Q: What does DFT (r2SCAN) give for Ir2ZrGe (space group Cmcm)?
A: The real part of the dielectric function at 633 nm is 8.3 and the ε2 at 633 nm is 23.

Task: estimate the r2SCAN+rVV10 result for ScI2Cl (space group C2/m).
Answer: I quadrupolar coupling magnitude 334 MHz, highest I NQR frequency 99.6 MHz, EFG tensor eigenvalue Vzz for Cl -5.10 ×10²¹ V/m², Cl-site field-gradient asymmetry parameter 0.55, Cl quadrupolar coupling magnitude 10.1 MHz and highest Cl NQR frequency 5.28 MHz

Q: What does DFT (r2SCAN) give for ZrRhSb (space group F-43m) (600 K)?
A: The median mean free path Λ of thermal energy carriers is 29 nm, the median group speed of heat-conducting phonon modes is 2.7 km/s and the κ-weighted median phonon relaxation time is 8.4 ps.

Task: estimate the r2SCAN+rVV10 result for Ca₂Co (space group Pnma).
Answer: largest on-site spin moment (sphere-integrated) 1.72 Bohr magnetons and E(best non-AM order) − E(best AM order) -2.5 meV per magnetic atom

Task: estimate the r2SCAN+rVV10 result for Rb₂VTe₂S (space group P-1).
Answer: S quadrupolar coupling magnitude 3.90 MHz and highest S NQR frequency 2.12 MHz

Q: What does r2SCAN+rVV10 give for C₁₂H₁₆ClN (space group P2₁)?
A: The dNN(H–N) is 1.05 Å, the dNN(C–H) is 1.07 Å, the closest C–C contact distance is 1.20 Å and the dNN(H–Cl) is 2.03 Å.

Q: What does DFT (r2SCAN) give for Hf₃Mn₂Ru (space group Cmmm)?
A: The average Hf Bader charge is 1.24 e, the average Mn Bader charge is -1.03 e and the average Ru Bader charge is -1.67 e.

Q: What does DFT (r2SCAN) give for chalcopyrite CdSnAs2 (space group I-42d) (-0.8% biaxial strain in the (110) plane)?
A: The volume is 28 Å^3/atom.

Q: What does optB88-vdW give for ordered Mg₀.₅Hg₀.₅O (space group R-3m)?
A: The frequency of the lowest Γ-point optical mode (negative values denote imaginary frequencies) is 121.6 cm^-1.

Q: What does r2SCAN+rVV10 give for Cc Ga₂Se₃(010) on a Pm-3m TlCl(110) substrate?
A: The work of interfacial separation is 0.58 J/m², the shortest distance across the interface is 2.35 Å and the interfacial dipole is 0.85 eV.

Q: What does DFT-PBEsol give for ordered Mg₀.₅Hg₀.₅S (space group P-4m2)?
A: The incompressibility is 59 GPa.

Task: estimate the DFT (r2SCAN) result for YMg₂Ag (space group Cmcm).
Answer: EFG tensor eigenvalue Vzz for Y 3.86 ×10²¹ V/m², Y-site field-gradient asymmetry parameter 0.32, EFG tensor eigenvalue Vzz for Mg -0.67 ×10²¹ V/m², Mg-site field-gradient asymmetry parameter 0.61, Mg quadrupolar coupling magnitude 3.23 MHz and highest Mg NQR frequency 0.911 MHz